{"formula": "MoGeSi", "sg": "I4mm", "xc": "DFT-PBEsol", "unit-cell volume (Z = 2) [Å³]": 84.36}
{"formula": "RhSe", "sg": "P63/mmc", "xc": "DFT-r2SCAN", "unit cell volume (Z = 2) [Å³]": 67.76}
{"formula": "ZrWO4", "sg": "Pc", "xc": "DFT-PBE", "unit cell volume [Å³]": 135.6, "number of formula units Z": 2}
{"formula": "Fr2CsRbPt2H4", "sg": "Amm2", "xc": "HISS", "volume of the unit cell (20 atoms) [Å³]": 531.9}
{"formula": "Na3Y2Rh9O18", "sg": "C2/m", "xc": "DFT-r2SCAN", "volume of the unit cell [Å³]": 753.3, "number of atoms in the cell": 64, "volume per atom [Å³]": 11.77}
{"formula": "SrHfSb6", "sg": "P4/mmm", "xc": "DFT (LDA)", "unit-cell volume [Å³]": 207.8, "number of atoms in the cell": 8}
{"formula": "ZnCdPbO3", "sg": "P4mm", "xc": "r2SCAN+rVV10", "cell volume [Å³]": 189.4, "number of atoms in the cell": 12}
{"formula": "ScIn2AlN4", "sg": "Cmmm", "xc": "DFT-PBEsol", "cell volume [Å³]": 180.2, "number of atoms in the cell": 16}
{"formula": "BaSrGa2Al2", "sg": "P4mm", "xc": "DFT-HSE06", "conventional cell volume [Å³]": 160.0, "number of formula units Z": 1, "volume per atom [Å³]": 26.66}
{"formula": "Li2AgF6", "sg": "P21/c", "xc": "DFT-r2SCAN", "volume of the unit cell (Z = 2) [Å³]": 208.1}
{"formula": "CN2S2Cl2", "sg": "P-1", "xc": "r2SCAN+D4", "unit cell volume (14 atoms) [Å³]": 279.9}
{"formula": "TiRuV2N4", "sg": "P3m1", "xc": "BEEF-vdW", "unit-cell volume (Z = 1) [Å³]": 86.82}
{"formula": "CaCuSb", "sg": "P63/mmc", "xc": "DFT-r2SCAN", "unit cell volume [Å³]": 140.2, "number of atoms in the cell": 6}
{"formula": "ZnGa4P4S", "sg": "R3m", "xc": "DFT-r2SCAN", "cell volume (hexagonal axes, 30 atoms) [Å³]": 604.9}
{"formula": "MgCd2Se3", "sg": "P3m1", "xc": "PET-OMAD-S (machine-learned potential)", "cell volume V [Å³]": 329.8, "number of atoms in the cell": 12}
{"formula": "SnZnO2", "sg": "P4mm", "xc": "rVV10", "conventional cell volume (4 atoms) [Å³]": 69.54}